Computed values

| crystal | space group | method | result |
|---|---|---|---|
| Co2BPSe6 | P-1 | r2SCAN+rVV10 | conventional cell volume 375.4 Å³; number of atoms in the cell 20; volume per atom 18.77 Å³ |
| monoclinic Lu5Ir2 | C2/c | GGA-PBEsol | unit cell volume (Z = 4) 657.2 Å³; volume per atom 23.47 Å³ |
| orthorhombic Pt2GeSi | Pmc2_1 | TPSS | unit cell volume 126.5 Å³; number of formula units Z 2 |
| monoclinic InGaSe3 | Cc | MACE-MPA-0 (machine-learned potential) | unit cell volume 575.8 Å³; number of formula units Z 4 |